{"formula": "Mg4S2SeTe", "sg": "Cmmm", "xc": "GGA-PBEsol", "cell volume V [Å³]": 324.2, "number of formula units Z": 2}
{"formula": "MnCoNi2", "sg": "F-43m", "xc": "MEAM (force field)", "cell volume V [Å³]": 180.5, "number of atoms in the cell": 16}
{"formula": "GaInSSe", "sg": "P-6m2", "xc": "rVV10", "cell volume V [Å³]": 211.8, "number of formula units Z": 2}
{"formula": "half-Heusler GePdZr", "sg": "F-43m", "xc": "GGA-PBEsol", "cell volume V (12 atoms) [Å³]": 226.2, "volume per atom [Å³]": 18.85}
{"formula": "Na6OS5", "sg": "P31m", "xc": "CHGNet 0.3.0 (machine-learned potential)", "remark": "doubtful: it relaxed to a cell whose proportions differ from the given one's by over 8%", "cell volume V (12 atoms) [Å³]": 257.6}
{"formula": "LiSc3O4", "sg": "I4/mmm", "xc": "r²SCAN", "cell volume V (16 atoms) [Å³]": 165.6, "volume per atom [Å³]": 10.35}
{"formula": "AsTe3Th3", "sg": "P2_1/m", "xc": "r2SCAN+rVV10", "cell volume V [Å³]": 464.2, "number of atoms in the cell": 14}
{"formula": "lithium nitrate (LiNO3)", "sg": "R-3c", "xc": "LDA", "cell volume V (hexagonal axes) [Å³]": 261.3, "number of atoms in the cell": 30}
{"formula": "BiSbSn", "sg": "P3m1", "xc": "r2SCAN+rVV10", "cell volume V (Z = 1) [Å³]": 90.66}
{"formula": "IrTe12V5", "sg": "Cm", "xc": "r2SCAN+rVV10", "cell volume V (Z = 2) [Å³]": 937.8}
{"formula": "InMg3Pt2", "sg": "Pn-3m", "xc": "MS-PBEl", "cell volume V [Å³]": 249.8, "number of formula units Z": 2, "volume per atom [Å³]": 20.82}
{"formula": "BaBi2Li4", "sg": "R-3m", "xc": "r²SCAN", "cell volume V (hexagonal axes) [Å³]": 547.6, "number of formula units Z": 3}
{"formula": "Ba2O6VZr", "sg": "P4/mmm", "xc": "GGA-PBE", "cell volume V (10 atoms) [Å³]": 137.5}
{"formula": "CsHf2Se6", "sg": "Immm", "xc": "HSE", "cell volume V (18 atoms) [Å³]": 477.7}
{"formula": "infinite-layer CuO2Sr", "sg": "P4/mmm", "xc": "GGA-PBEsol", "cell volume V [Å³]": 51.69, "number of atoms in the cell": 4, "volume per atom [Å³]": 12.92}
{"formula": "Co2Fe8InSn", "sg": "I4/mmm", "xc": "PET-OMat-S (machine-learned potential)", "cell volume V [Å³]": 308.8, "number of atoms in the cell": 24}